We ran PET-OMAD-S (machine-learned potential) on Pt2SO [Fmmm] and found that its unit-cell volume is 485.6 Å³ and its number of atoms in the cell is 32.
We ran r²SCAN+D3(BJ) on Bi3TeS2 [#164] and found that its unit-cell volume (Z = 2) is 359.9 Å³ and its volume per atom is 29.99 Å³.
When alpha-titanium is calculated with DFT-PBE, the unit-cell volume (2 atoms) is 34.71 Å³.
We ran HSE06+D3 on Sb2OSe2 [C2/m] and found that its unit-cell volume (20 atoms) is 443.0 Å³.
When chalcostibite CuSbS2 [Pnma] is calculated with DFT-HSE06, the unit-cell volume (16 atoms) is 336.7 Å³.
We ran MACE-MPA-0 (machine-learned potential) on TiAg2MgS4 [#82] and found that its unit-cell volume is 376.7 Å³, its number of formula units Z is 2 and its volume per atom is 23.55 Å³.
We ran DFT (LDA) on Ga2O2Se [#139] and found that its unit-cell volume (Z = 2) is 128.9 Å³ and its volume per atom is 12.89 Å³.
When Bi3Ni [#62] is calculated with r²SCAN+rVV10, the unit-cell volume is 417.9 Å³, the number of formula units Z is 4 and the volume per atom is 26.12 Å³.
When Co2ClF3 [P-1] is calculated with r²SCAN+U+rVV10, the unit-cell volume is 332.9 Å³ and the number of formula units Z is 4.
We ran DFT-PBEsol on cubic barium zirconate [#221] and found that its unit-cell volume is 73.05 Å³ and its number of atoms in the cell is 5.
When Cd4SeTe3 [#121] is calculated with DFT-PBEsol, the unit-cell volume is 516.9 Å³ and the number of formula units Z is 2.
When rock salt titanium carbide [#225] is calculated with DFT-PBE, the unit-cell volume is 81.51 Å³ and the number of atoms in the cell is 8.
We ran DFT-r2SCAN on Ti8C5 [#166] and found that its unit-cell volume (hexagonal axes, Z = 3) is 483.3 Å³.
When Zn2Hg2MgTe5 [#20] is calculated with DFT-HSE06, the unit-cell volume is 1296 Å³, the number of formula units Z is 4 and the volume per atom is 32.39 Å³.
We ran DFT-PBEsol on YMnAu4 [P4/mmm] and found that its unit-cell volume is 109.1 Å³, its number of atoms in the cell is 6 and its volume per atom is 18.19 Å³.
We ran HSE12 on AuV8 [#139] and found that its unit-cell volume is 240.9 Å³, its number of formula units Z is 2 and its volume per atom is 13.38 Å³.
We ran r²SCAN+rVV10 on PtCuF6 [#2] and found that its unit-cell volume is 187.7 Å³ and its number of formula units Z is 2.
When Al4Ga3InSb8 [#160] is calculated with DFT (LDA), the unit-cell volume (hexagonal axes) is 1383 Å³ and the number of formula units Z is 3.
When Ag2ZnMgCs2S4 [#21] is calculated with DFT-PBEsol, the unit-cell volume is 517.6 Å³ and the number of formula units Z is 2.
We ran DFT-r2SCAN on CsSbF6 (cesium hexafluoroantimonate) [#148] and found that its unit-cell volume (hexagonal axes) is 433.4 Å³ and its number of formula units Z is 3.
When wurtzite magnesium oxide is calculated with DFT-PBE, the unit-cell volume is 48.74 Å³ and the number of atoms in the cell is 4.
We ran PET-OMat-S (machine-learned potential) on AlAg2Co3 [#12] and found that its unit-cell volume is 165.4 Å³, its number of formula units Z is 2 and its volume per atom is 13.79 Å³.
We ran r²SCAN+U on BaNpP2O8 [#15] and found that its unit-cell volume (Z = 4) is 632.2 Å³.
When Zr15Ti [#221] is calculated with DFT-r2SCAN, the unit-cell volume (16 atoms) is 362.4 Å³.